## hexagonal Hf3Pd2In3 (P-62m)
PBEsol+DMFT results
largest lasting moment of a d shell in the paramagnet: 0.030 μB
largest instantaneous moment of a d shell: 0.834 μB
mass enhancement of the quasiparticles: 1.006

## tetragonal TiMnSb (P4/nmm), (100) surface, slab thickness = 6.1 Å
PBEsol+DMFT results
largest lasting moment of a d shell in the paramagnet: 1.550 μB
largest instantaneous moment of a d shell: 2.414 μB
mass enhancement of the quasiparticles: 2.236

## Mn3Ag5 (P2/m)
PBEsol+DMFT results
largest lasting moment of a d shell in the paramagnet: 3.801 μB
largest instantaneous moment of a d shell: 3.877 μB

## rhombohedral CuMg3O4 (R-3m)
PBEsol+DMFT results
largest lasting moment of a d shell in the paramagnet: 0.927 μB
largest instantaneous moment of a d shell: 0.963 μB

## tetragonal FeCoSn4 (I422)
PBEsol+DMFT results
largest lasting moment of a d shell in the paramagnet: 0.818 μB
largest instantaneous moment of a d shell: 1.882 μB
mass enhancement of the quasiparticles: 1.728

## B20 iron germanide
PBEsol+DMFT results
largest lasting moment of a d shell in the paramagnet: 0.862 μB
largest instantaneous moment of a d shell: 1.895 μB

## monoclinic Fe7Co2Al3 (C2/m)
PBEsol+DMFT results
largest lasting moment of a d shell in the paramagnet: 2.310 μB
largest instantaneous moment of a d shell: 2.603 μB

## orthorhombic FeCoSi (Pnma), biaxially strained by +2.4% in the (010) plane
PBEsol+DMFT results
largest lasting moment of a d shell in the paramagnet: 0.880 μB
largest instantaneous moment of a d shell: 1.896 μB
mass enhancement of the quasiparticles: 1.955